According to r2SCAN, TaW3 in No. 123 has an occupation n_5d per Ta atom of 4.0, a tantalum 5d band centre (filled states only, Fermi level at zero) of -2.51 eV, an occupation n_5d per W atom of 4.9 and a tungsten 5d band centre (filled states only, Fermi level at zero) of -2.62 eV. According to r2SCAN, PbPu(AsO4)2 in No. 12 has an occupation n_2p per O atom of 4.9 and an occupied O 2p band centre relative to the VBM of -3.08 eV. According to r2SCAN, Cu2Au6Ge in No. 12 has an occupation n_4p per Ge atom of 3.0 and a germanium 4p band centre (filled states only, Fermi level at zero) of -4.51 eV. At the r2SCAN level, TaO2 in I41/a shows an occupation n_5d per Ta atom of 2.7, an occupied Ta 5d band centre relative to the VBM of -4.90 eV, an occupation n_2p per O atom of 4.9 and an occupied O 2p band centre relative to the VBM of -5.73 eV. According to r2SCAN, Mg2Zn6Ga in No. 164 has an occupation n_3d per Zn atom of 10, a zinc 3d band centre (filled states only, Fermi level at zero) of -7.87 eV, an occupation n_4s per Ga atom of 1.6, a gallium 4s band centre (filled states only, Fermi level at zero) of -7.05 eV, an occupation n_4p per Ga atom of 3.8 and a gallium 4p band centre (filled states only, Fermi level at zero) of -3.58 eV. According to r2SCAN+rVV10, RbLu5Te8 in C2/m has an occupation n_4p per Rb atom of 6.0, an occupied Rb 4p band centre relative to the VBM of -11.72 eV, an occupation n_5d per Lu atom of 1.9, an occupation n_4f per Lu atom of 14, an occupied Lu 4f band centre relative to the VBM of -5.07 eV and an occupation n_5s per Te atom of 1.7. At the r2SCAN level, LaCrN3 in No. 15 shows an occupation n_5d per La atom of 1.3, an occupied La 5d band centre relative to the VBM of -2.45 eV, an occupation n_4f per La atom of 0.2, an occupied La 4f band centre relative to the VBM of -1.39 eV, an occupation n_3d per Cr atom of 4.2 and an occupied Cr 3d band centre relative to the VBM of -3.27 eV. At the r2SCAN+rVV10 level, TiS2 in R-3m shows an occupation n_3d per Ti atom of 2.6, an occupation n_3p per S atom of 4.5 and an occupied S 3p band centre relative to the VBM of -3.01 eV. According to r2SCAN, Sc6Ge2SiS3 in No. 12 has an occupation n_3p per Si atom of 3.3, a silicon 3p band centre (filled states only, Fermi level at zero) of -1.76 eV, an occupation n_3p per S atom of 4.8 and a sulfur 3p band centre (filled states only, Fermi level at zero) of -4.69 eV. According to r2SCAN, TlPb4Sb3O13 in R3m has an occupation n_2p per O atom of 5.0 and an occupied O 2p band centre relative to the VBM of -2.54 eV. At the r2SCAN level, La4PtAgAu2 in No. 166 shows an occupation n_5d per La atom of 2.2, a lanthanum 5d band centre (filled states only, Fermi level at zero) of -2.30 eV, an occupation n_4f per La atom of 0.2, a lanthanum 4f band centre (filled states only, Fermi level at zero) of -2.09 eV, an occupation n_5d per Pt atom of 8.9 and a platinum 5d band centre (filled states only, Fermi level at zero) of -3.38 eV. At the r2SCAN+rVV10 level, Pt2BiTe in No. 164 shows an occupation n_5s per Te atom of 1.9, a tellurium 5s band centre (filled states only, Fermi level at zero) of -11.64 eV, an occupation n_5p per Te atom of 4.1 and a tellurium 5p band centre (filled states only, Fermi level at zero) of -3.36 eV. According to r2SCAN+U, CdUF6 in No. 225 has an occupation n_2p per F atom of 5.5 and an occupied F 2p band centre relative to the VBM of -4.88 eV. According to r2SCAN, Ho2Ni12As7 in No. 174 has an occupation n_5d per Ho atom of 2.4, an occupation n_3d per Ni atom of 8.9, a nickel 3d band centre (filled states only, Fermi level at zero) of -2.14 eV, an occupation n_4s per As atom of 1.6, an arsenic 4s band centre (filled states only, Fermi level at zero) of -12.66 eV and an occupation n_4p per As atom of 3.8. At the r2SCAN level, Y3CuZn2 in Cmmm shows an occupation n_4d per Y atom of 2.4, an yttrium 4d band centre (filled states only, Fermi level at zero) of -1.85 eV, an occupation n_3d per Cu atom of 9.7, a copper 3d band centre (filled states only, Fermi level at zero) of -3.14 eV, an occupation n_3d per Zn atom of 9.9 and a zinc 3d band centre (filled states only, Fermi level at zero) of -7.26 eV. According to r2SCAN, CaMgAg4 in No. 12 has an occupation n_4d per Ag atom of 9.9 and a silver 4d band centre (filled states only, Fermi level at zero) of -4.98 eV.